Computed values

r²SCAN run on Ag2P3O9 in P63/mcm finished: density of states at the Fermi level = 0.21 per eV per atom
optB88-vdW run on RhAuGa₃ in No. 12, (110) face, film thickness 13.1 Å finished: average DOS within approximately ±0.2 eV of the Fermi level = 0.343 states/eV per atom
G₀W₀@r²SCAN (with r²SCAN's spin-orbit coupling added) run on MgAl₂GeN₄ in No. 121 finished: computed energy difference between the lowest direct and fundamental quasiparticle gaps (G₀W₀ including spin–orbit coupling) = 0.00 eV
r²SCAN+rVV10 run on C₁₄H₁₆FeN₂O₆ in No. 14 finished: VBM offset between the two spin channels = 1.19 eV, energy of the other spin channel's band edge above the conduction band minimum = 0.17 eV
r²SCAN run on CaZr2TeO8 in Cmmm, at 300 K finished: 100 × F_cubic/F_harmonic at classical thermal displacements = 14, percentage contribution of four-phonon processes to the scattering of heat-carrying phonons = 12, coherences' conductivity κC as a percentage of total lattice thermal conductivity = 4
r²SCAN run on hexagonal Mn₃Ge in No. 194 finished: energy cost of the most favourable interchange of two atoms of different species = 1.20 eV
PBEsol run on NbIr3Si4 in R3 finished: enthalpy of formation = -0.55 eV atom⁻¹
HSE06 run on La₂MnFeO₆ in No. 2 finished: magnitude of the largest Fe magnetic moment within atomic spheres = 3.34 Bohr magnetons, magnitude of the largest Mn magnetic moment within atomic spheres = 2.80 Bohr magnetons
r²SCAN run on TiSn₂ in No. 70 finished: Bader volume averaged over Ti sites = 12.3 Å³, Bader volume averaged over Sn sites = 27.5 Å³
MACE-MPA-0 (machine-learned potential) run on wurtzite zinc telluride, under biaxial strain of +3% in the (112̄0) plane finished: lowest optical phonon frequency at Γ (imaginary shown as negative) = 44.44 cm^-1
PET-OMat-S (machine-learned potential) run on Ga₃PAsSb in No. 156 (remark: without LO-TO splitting) finished: highest phonon wavenumber at q = 0 (without LO–TO splitting) = 335 cm^-1
r²SCAN run on Au₃GeP₇ in No. 11 finished: elastic constant C11 = 178 GPa, elastic constant C12 = 68.1 GPa, elastic constant C13 = 50.2 GPa, elastic constant C22 = 166 GPa, elastic constant C23 = 46.6 GPa, elastic constant C33 = 199 GPa
HSE06 with spin-orbit coupling run on CsPb₂Po(CO₃)F in No. 160 finished: HSE06 band gap including spin-orbit coupling = 1.10 eV, HSE06 spin splitting at the valence band maximum = 788 meV, HSE06 spin-splitting energy ΔE at the CBM = 744 meV, HSE06 VBM valley splitting = 788 meV, HSE06 lowest direct band gap minus fundamental band gap, both including spin–orbit coupling = 0.10 eV
r²SCAN+U run on Ca₂TaMoO₆ in No. 12 finished: Pugh's ductility index (B/G) = 2.21, longitudinal elastic wave velocity (vl) = 6.84 km/s, transverse speed of sound = 3.63 km/s, vm = 4.06 km/s, Debye temp. = 522 K, minimum lattice contribution to the thermal conductivity = 1.5 W m-1 K-1
r²SCAN run on LiHfS₂ in No. 227 finished: reflectance difference between polarizations at 633 nm = 0 points, imaginary part of the interband dielectric function averaged over 800–2500 nm = 8.0, spectrally averaged (700–1350 nm) volume-normalised absorption of a small nanosphere in water = 28.7 μm² per μm³, spectrally averaged (400–700 nm) volume-normalised absorption of a small nanosphere in water = 7.6 μm² per μm³
r²SCAN run on SrAg₂GeSe₂S₂ in No. 5 finished: bulk modulus B0 = 41 GPa
the study of a defect (r²SCAN, against HSE06's band edges) run on Cu2Al2Se3S in C2, As on Se's site finished: defect formation energy E_f (EF at midgap, most favorable chemical potentials) = 0.56 eV
r²SCAN run on VRhIr2 in Cmcm finished: per-atom electron population of the occupied V(3d) states = 3.8, barycentre of the filled part of the V 3d band referenced to the Fermi energy = -2.43 eV, per-atom electron population of the occupied Rh(4d) states = 8.2, barycentre of the filled part of the Rh 4d band referenced to the Fermi energy = -3.47 eV, per-atom electron population of the occupied Ir(5d) states = 7.8, barycentre of the filled part of the Ir 5d band referenced to the Fermi energy = -3.75 eV
r²SCAN+U run on Sr₂CoSbO₆ in No. 14 finished: hull distance = 5 meV atom⁻¹, density = 6.06 g/cm³, formation energy with SOC = -2.284 eV atom⁻¹
r²SCAN run on Mg14NiBi in P-6m2 finished: N_3d(EF) of Ni in states/(eV·Ni atom) = 0.56, N_6s(EF) of Bi in states/(eV·Bi atom) = 0.017, N_6p(EF) of Bi in states/(eV·Bi atom) = 0.42
PBEsol run on Hf2TiSnC4 in P3m1 finished: average volume per atom = 14.8 Å^3/atom
r²SCAN+rVV10 run on GaTa₄Te₆Se₂ in No. 44 finished: average volume per atom = 25.7 Å^3/atom
r²SCAN run on Ca₂CoO₃ in No. 164, lattice fixed to that of Ca₂MnO₃ finished: highest spin moment of any atom = 2.666 Bohr magnetons
r²SCAN+U run on GaVMoO₆ in No. 102 finished: valence-band separation Ev1 − Ev2 within the VBM spin channel = 0.00 eV
HSE06 run on Cl_i at the In₀.₅Al₀.₅As/In₀.₅Ga₀.₅As(001) heterointerface, incorporated dose: 1.44x10^14 at/cm2 finished: bulk-to-interface segregation energy ΔE_seg (In₀.₅Ga₀.₅As bulk reference) = -0.20 eV, bulk-to-interface segregation energy ΔE_seg (In₀.₅Al₀.₅As bulk reference) = -0.05 eV, partition energy in In₀.₅Al₀.₅As relative to In₀.₅Ga₀.₅As = -0.15 eV, shift of the VBO and CBO (In₀.₅Al₀.₅As − In₀.₅Ga₀.₅As) = -0.04 eV
rev-vdW-DF2 run on MnCoBi₃ in No. 65 finished: average DOS within approximately ±0.2 eV of the Fermi level = 0.609 states/eV per atom, spin polarisation near the Fermi level = -5.66 %, highest spin moment of any atom = 3.655 Bohr magnetons
r²SCAN run on Ca₃BiO₆ in No. 148, (112̄0) face, O termination above 2 Ca finished: WF = 5.05 eV
HSE06 run on ScInSe₂ in No. 166 finished: computed Eg (direct) = 1.46 eV
r²SCAN run on Cu3Pt on amorphous ZrO2 (remark: a learned potential made the glass) finished: Φm,vac (separated metal slab) = 4.553 eV, unrelaxed work of separation = 1.433 J/m²
r²SCAN+rVV10 run on amorphous Al61Hf39 oxide (remark: a learned potential made the glass) finished: density = 6.10 g/cm³
r²SCAN run on WCo5Al4 in P4/mmm, (101) surface, 10.9 Å film finished: surface formation energy = 3.15 J/m²
r²SCAN+U run on Sr₂Cu₃O₄I₂ in No. 139 finished: oxygen site moment = 0.08 Bohr magnetons